Calculated properties

r2SCAN meta-GGA gives intermetallic K7Ba4Bi5 (I-4, no. 82) a crystallographic density Dx of 4.13 g cm⁻³, an energy relative to competing phases of 31 meV per atom and an E_coh of 2.39 eV atom⁻¹.
r²SCAN+U gives Rb3SrCo4O8 (P-4) a crystallographic density Dx of 4.76 g cm⁻³.
r2SCAN meta-GGA gives intermetallic CaMn2Ni3 (P6/mmm, no. 191) a highest magnetic moment on any atom of 3.61 Bohr magnetons, a μ_0M_s of 1.15 T, an absolute DOS spin polarization at EF of 2 % and an energy of the lowest non-ferromagnetic order relative to the ferromagnetic state of 31 meV per magnetic atom.
r2SCAN meta-GGA predicts that Li2PtH2 (Immm) (wavelength: 633, thickness: 10) has a smallest principal value of ħω_p of 0.99 eV, a ratio of the two largest principal plasma energies (smaller/larger) of 0.80, a spectral width of the transparent region above the lowest plasmon frequency of 0.00 eV, a reflectance at 633 nm of 63 %, a Q_LSP (−ε′/ε″) at 633 nm of 2.30 and a color coordinate L* of 83.
PBE+D3(BJ) gives an ultrathin sheet of I2 La1 O2 Y1 (Imma, no. 74) (1 layer thick) an energy of cleavage of 0.31 J m-2.
r²SCAN+U predicts that vanadium trichloride (P-1, no. 2) has a crystallographic density Dx of 2.65 g cm⁻³ and an energy relative to competing phases of -66 meV per atom. As measured, VCl3 (R-3) has a density of 2.82 g/cm³ (293 K, pyknometry).
HSE06 hybrid DFT gives Cu2ThN2 (copper thorium nitride) (P-3m1, no. 164) a calculated smallest direct gap of 1.94 eV.
r2SCAN meta-GGA gives ScNi2Ge3 (scandium nickel germanide) (I4/mmm, no. 139) a crystallographic density Dx of 6.80 g cm⁻³, an energy relative to competing phases of 31 meV per atom, an E_coh of 4.66 eV atom⁻¹ and a density of states at the Fermi level of 0.47 per eV per atom.